Q: What does Meep, on r2SCAN with the gap of HSE06 give for CaTi$_{2}$SnO$_{6}$ (Pmc2$_{1}$)?
A: The zone efficiency of a planar lens at 633 nm is 56 %.